Computed values

| compound | symmetry | case | method | remark | result |
|---|---|---|---|---|---|
| CsLa(SO4)2 | P-3 | - | HSE06 | - | calculated band gap 7.28 eV |
| SnCu2SbBi2 | Cm | - | PBEsol | - | density 9.083 g/cm³; mean distance to the nearest neighbour 2.724 Å; lattice constant a 7.551 Å; lattice constant b 4.373 Å; lattice constant c 9.070 Å; β of the conventional cell 106.5 ° |
| KICl2 | C2/c | (001) slab, 8.7-Å-thick slab | HSE06 | - | calculated band gap 3.67 eV |
| MnRh4CuAl2 | P4/mmm | - | r²SCAN | - | elastic constant (C11) 351 GPa; elastic constant (C12) 99.8 GPa; elastic constant (C13) 163 GPa; elastic constant (C33) 291 GPa; elastic constant (C44) 125 GPa; elastic constant (C66) 62.8 GPa |
| cubic CsK2Sb | - | (001) biaxial strain, ε = -1% | BEEF-vdW | - | energy relative to the unstrained cell 0.556 meV/atom; mean in-plane stress, positive in tension -0.194 GPa |
| KCoPO4·H2O | Pc | - | HSE06 | - | electronic permittivity 2.61; refractive index 1.61; birefringence 0.055; reflectance below the gap 0.055; electronic polarisability 9.19 Å³ per formula unit |
| BaMgGa2Al | I-4m2 | - | HSE06 | - | bulk modulus 48 GPa |
| Al2TaC2 | Immm | P = 1.5 GPa | PET-OMAD-S (machine-learned potential) | - | volume 11.8 Å³/atom |
| Cu2CdSnSe2S2 | C2 | - | r²SCAN + SOC | The undoped crystal's own electrons and holes change the coefficient by 10 μV/K or more up to 10¹⁹ per cm³ at 300 K, up to 10²⁰ at 600 K and up to 10²⁰ at 900 K, and the second set's often at heavier doping and lower temperature too. Those values, of which some even have their sign reversed, hang on the gap, and on giving electrons and holes the same relaxation time. r2SCAN usually makes a gap too narrow. HSE06 gives these bands a gap of 0.83 eV | undoped Seebeck coefficient (best conducting, 300 K) -159 μV/K; undoped Seebeck coefficient (best conducting, 600 K) -96 μV/K; undoped Seebeck coefficient (best conducting, 900 K) -81 μV/K; undoped Seebeck coefficient (second, 300 K) -146 μV/K; undoped Seebeck coefficient (second, 600 K) -74 μV/K; undoped Seebeck coefficient (second, 900 K) -51 μV/K |
| Rb3Np2ZrS6 | C2/m | - | r²SCAN+rVV10 | - | largest spin moment within a sphere 3.67 μB |
| FeIrAl2 | Fm-3m | - | r²SCAN + SOC | - | magnetic anisotropy constant 0.77 MJ/m³; magnetic anisotropy energy 0.24 meV per magnetic atom |
| Y4Cu2AuSb8 | I-42m | - | r²SCAN | - | reflectance (450 nm) 50 %; reflectance (550 nm) 49 %; reflectance (633 nm) 48 %; reflectance (650 nm) 48 % |
| C10H12Br10S8 | P-1 | - | r²SCAN+rVV10 | - | bulk over shear modulus 2.18; longitudinal sound speed 2.63 km/s; transverse sound speed 1.40 km/s; mean sound speed 1.57 km/s; Debye temperature 178 K; minimum lattice thermal conductivity 0.44 W/(m K) |
| Sc(NH3)2Br3 | P-1 | - | r²SCAN+rVV10 | - | formation energy -0.99 eV/atom |
| TiH2 on Ge(110) | - | - | r²SCAN | - | interface energy 1.03 J/m² |
| La3ZnIn2 | P4/mmm | - | r²SCAN | - | mean Bader charge (La) 1.17 e; mean Bader charge (Zn) -1.14 e; mean Bader charge (In) -1.19 e |
| C15H15F2N3O4S | P-1 | - | r²SCAN+rVV10 | - | energy above hull 330 meV/atom; cohesive energy 4.81 eV/atom; density 1.59 g/cm³ |
| Na2TiF6 | P321 | - | r²SCAN | signs depend on the cell's orientation | electrons' part of the Pockels coefficient (r41) 0.00 pm/V; electrons' part of the Pockels coefficient (r11) -0.02 pm/V |
| Sr2HfRhO6 | Fm-3m | P = 10 GPa | MACE-MPA-0 (machine-learned potential) | - | volume 12.5 Å³/atom |
| Au4Cu4Ge | I4/mmm | - | PBEsol | - | formation energy 0.02 eV/atom |
| Ba2CdUO6 | C2/m | - | r²SCAN shifted to the HSE06 gap | - | refractive index at 589 nm (along b) 2.05; refractive index at 589 nm (nearly perpendicular to the bc plane) 2.05; refractive index at 589 nm (at 9° from c) 2.07 |
| γ-GeSe | P63mc | - | HSE06 + SOC | - | undoped Seebeck coefficient (a, 300 K) -272 μV/K; undoped Seebeck coefficient (a, 600 K) -166 μV/K; undoped Seebeck coefficient (a, 900 K) -134 μV/K; undoped Seebeck coefficient (c, 300 K) 66 μV/K; undoped Seebeck coefficient (c, 600 K) 30 μV/K |
| YCoAl5 | P4/mmm | [100] axis strained uniaxially by +1% | PBEsol | - | density of states within about 0.2 eV of the Fermi level 0.275 states/eV per atom; energy relative to the unstrained cell 1.030 meV/atom; uniaxial stress, positive in tension 1.931 GPa |
| ordered Ag2In0.5Ga0.5 | Cmcm | - | r²SCAN | - | reflectance (450 nm) 74 %; reflectance (550 nm) 75 %; reflectance (633 nm) 74 %; reflectance (650 nm) 74 % |
| La16Al15SbO48 | R3 | - | r²SCAN | - | net magnetic moment 0.00 μB/atom |
| Ru2NiAl3 | Cmmm | with the lattice vectors of Ru2PtAl3 | r²SCAN | - | phonon-limited resistivity at 300 K 5.7 μΩ cm |
| a-Zr0.9Hf0.1O2 gate dielectric on 4H-SiC | - | - | r²SCAN | a learned potential made the glass | insulator density 5.627 g/cm³; insulator's optical permittivity 4.476 |
| CaGa4S7 | Pmn21 | - | r²SCAN | - | electron mass (along a) 0.25 m_e; electron mass (along c) 0.70 m_e; electron mass (along b) 1.3 m_e |
| ScPd7Ge2 | I4/mmm | - | r²SCAN | - | states at the Fermi level 0.30 per eV per atom |
| MgZrN2 | I41/amd | S dopant on a N site (S(N)) | r²SCAN with HSE06 band edges | - | transition level above valence band (+1/0) 1.59 eV; transition level below conduction band (+1/0) 0.00 eV |
| Pt8Ga2Sb | C2/m | - | r²SCAN | - | mean Bader charge (Pt) -0.37 e; mean Bader charge (Ga) 0.94 e; mean Bader charge (Sb) 1.05 e |
| NbGa3 | I4/mmm | - | r²SCAN | - | interband ε2 (0.5 eV) 5.7; interband ε2 (0.75 eV) 9.9; interband ε2 (1 eV) 11; interband ε2 (1.25 eV) 12; interband ε2 (1.5 eV) 15; interband ε2 (2 eV) 24 |